We ran r2SCAN on Li2YAsO (P4/mmm) and found that its E_above_hull is 36 meV per atom, its E_coh per atom is 4.54 eV per atom and its density ρ is 4.21 g/cc.

When NiSe2O5 (Pbcn) is calculated with r2SCAN+U, the spacing between the uppermost valence band and the next one of like spin is 0.15 eV.

We ran HSE06 on CuCd(SeO3)2 (P21/c) and found that its calculated bandgap energy is 4.00 eV.

We ran PBEsol on CoFe (Cmme) (+3.38% shear strain between [010] and [100]) and found that its average nearest-neighbour interatomic distance is 2.379 Å, its shortest Fe nearest-neighbour distance is 2.379 Å and its maximum first-shell Fe–neighbour separation r_max is 2.455 Å.

When Na2Cr2SnSe6 (C2/m) is calculated with r2SCAN, the electron effective mass for density of states calculations is 2.3 m_0, the 300 K effective density of conduction-band states NC is 8.7e+19 cm⁻³, the energy separation to the next conduction band of the same spin is 0.00 eV, the hole effective mass mp* is 1.0 m_0, the density-of-states mass md* for holes is 2.1 m_0 and the Nv at 300 K is 7.7e+19 cm⁻³.

We ran r2SCAN+U on Fe3Sb(PO4)4 (Pm) and found that its electron occupation of the 3d subshell per iron atom is 5.8, its iron 3d band centre (filled states only, Fermi level at zero) is -6.50 eV, its electron occupation of the 5s subshell per antimony atom is 1.4, its antimony 5s band centre (filled states only, Fermi level at zero) is -7.87 eV, its electron occupation of the 5p subshell per antimony atom is 1.2 and its antimony 5p band centre (filled states only, Fermi level at zero) is -7.61 eV.

When PbSb2SnO6 (R3) is calculated with HSE06, the atomic volume is 19.1 Å3/atom.

When the (121) surface of Co2N (Pnnm) is calculated with r2SCAN, the surface formation energy is 1.36 J/m2.

We ran r2SCAN+rVV10 on a cubic GaP(110)/cubic Ag2MoO4(110) junction and found that its work of separation is 1.10 J/m2, its minimum distance across the interface d_min is 1.93 Å and its potential step due to the interface dipole is 0.317 eV.

When migration of the Cl interstitial in bulk 2H-MoS2 (P63/mmc) (charge state +1) is calculated with r2SCAN, the migration energy barrier Em parallel to the (0 0 1) plane is 0.07 eV.

We ran r2SCAN with spin–orbit coupling on holes in CaCu2S2 (P-3m1) and found that its Seebeck coefficient at 600 K and a carrier concentration of 1e+18 cm⁻³ is 684 μV K⁻¹, its Seebeck coefficient at 600 K and a carrier concentration of 1e+19 cm⁻³ is 486 μV K⁻¹, its Seebeck coefficient at 600 K and a carrier concentration of 1e+20 cm⁻³ is 296 μV K⁻¹ and its Seebeck coefficient at 600 K and a carrier concentration of 1e+21 cm⁻³ is 136 μV K⁻¹.

We ran r2SCAN+rVV10 on NiNb8Si2Te8 (I222) and found that its atomic volume is 24.4 Å3/atom.

We ran r2SCAN+U on Sr3ZnNiO6 (R-3c) and found that its E(VB) − E(VB−1) is 0.00 eV.

When Ag4HfF10 (I4/m) is calculated with r2SCAN, the electric field gradient Vzz at Ag is -10.9 ×10²¹ V/m², the Ag quadrupolar asymmetry parameter ηQ is 0.38, the electric field gradient Vzz at Hf is -1.22 ×10²¹ V/m², the Hf quadrupolar asymmetry parameter ηQ is 0.00, the modulus of the hafnium nuclear quadrupole coupling e²Qq/h is 99.8 MHz and the highest ν_NQR(Hf) is 21.4 MHz.

We ran r2SCAN+rVV10 shifted to the HSE06 gap on RbSn2Br5 (I4/mcm) and found that its refractive index perpendicular to the c axis at 589 nm is 2.38 and its index of refraction along c at a wavelength of 589 nm is 2.26.

When a Na vacancy (VNa) in K6Na3GaSb4 (P63/mmc) is calculated with r2SCAN+rVV10 with HSE06 band edges (remark: further charges may be stable), the (0/-) defect level above the top of the valence band is 0.47 eV and the (0/-) defect level below the bottom of the conduction band is 0.91 eV.